Simulation summary

RbAl(SO4)2 (rubidium aluminum sulfate) (space group #147) by diffusion Monte Carlo on cohesion (with LDA's fixed nodes) -> diffusion Monte Carlo cohesive energy 4.78 eV atom⁻¹